{"compound": "As1 Co1 S1", "space_group": "Pca21, no. 29", "system": "at 300 K", "method": "r²SCAN", "κ_lat [W/m·K]": 29, "monoisotopic lattice thermal conductivity [W/m·K]": 30, "phonon thermal conductivity κ_ph in grains of size 100 nm [W/m·K]": 16, "lattice thermal diffusivity [mm²/s]": 12, "ρc_v [MJ/(m³ K)]": 2.50, "anharmonic phonon linewidth as a percentage of phonon frequency (weighted by heat capacity)": 0.23}
{"compound": "B6 Ca1 O10", "space_group": "P21/c, no. 14", "system": "at 600 K", "method": "r²SCAN", "κ_lat [W/m·K]": 1.8, "monoisotopic lattice thermal conductivity [W/m·K]": 1.9, "phonon thermal conductivity κ_ph in grains of size 100 nm [W/m·K]": 1.8, "lattice thermal diffusivity [mm²/s]": 0.58, "ρc_v [MJ/(m³ K)]": 3.17, "anharmonic phonon linewidth as a percentage of phonon frequency (weighted by heat capacity)": 5.0}
{"compound": "PdSiF6", "space_group": "R-3", "system": "at 600 K", "method": "r²SCAN", "κ_lat [W/m·K]": 3.8, "monoisotopic lattice thermal conductivity [W/m·K]": 3.8, "phonon thermal conductivity κ_ph in grains of size 100 nm [W/m·K]": 2.8, "lattice thermal diffusivity [mm²/s]": 1.2, "ρc_v [MJ/(m³ K)]": 3.28, "anharmonic phonon linewidth as a percentage of phonon frequency (weighted by heat capacity)": 5.0}
{"compound": "Al1 Ge1 S1", "space_group": "R-3m, no. 166", "system": "at 300 K", "method": "r2SCAN+rVV10", "lattice thermal conductivity κ_L in the a direction [W/m·K]": 34, "lattice thermal conductivity κ_l in the b direction [W/m·K]": 34, "lattice part of the thermal conductivity along c [W/m·K]": 3.4}
{"compound": "Ag1 La2 O1 P2", "space_group": "C2/m, no. 12", "system": "at 300 K", "method": "r²SCAN", "κ_lat [W/m·K]": 2.8, "monoisotopic lattice thermal conductivity [W/m·K]": 2.8, "phonon thermal conductivity κ_ph in grains of size 100 nm [W/m·K]": 2.0, "lattice thermal diffusivity [mm²/s]": 1.6, "ρc_v [MJ/(m³ K)]": 1.79, "anharmonic phonon linewidth as a percentage of phonon frequency (weighted by heat capacity)": 2.2}
{"compound": "As3 P1 Sn2 Zn2", "space_group": "C2, no. 5", "system": "at 600 K", "method": "r2SCAN+rVV10", "lattice thermal conductivity κ_L in the a direction [W/m·K]": 8.4, "lattice thermal conductivity κ_l in the b direction [W/m·K]": 8.5, "lattice part of the thermal conductivity along c [W/m·K]": 7.9}
{"compound": "O1 Zn1", "space_group": "P63mc, no. 186", "system": "at 300 K", "method": "r²SCAN", "lattice thermal conductivity κ_L in the a direction [W/m·K]": 37, "lattice thermal conductivity κ_l in the b direction [W/m·K]": 37, "lattice part of the thermal conductivity along c [W/m·K]": 37, "observed": "O1 Zn1 (wurtzite, P63mc): thermal conductivity = 60 W/(m K) (in the basal plane), thermal conductivity = 69 W/(m K) (along c)"}
{"compound": "ε-Mn4N", "system": "at 300 K", "method": "r²SCAN", "remark": "metallic, and in good metals electrons carry most of the heat; the lattice part leaves out scattering by electrons, so may be too high", "κ_lat [W/m·K]": 20, "monoisotopic lattice thermal conductivity [W/m·K]": 20, "phonon thermal conductivity κ_ph in grains of size 100 nm [W/m·K]": 14, "lattice thermal diffusivity [mm²/s]": 7.2, "ρc_v [MJ/(m³ K)]": 2.83, "anharmonic phonon linewidth as a percentage of phonon frequency (weighted by heat capacity)": 0.40}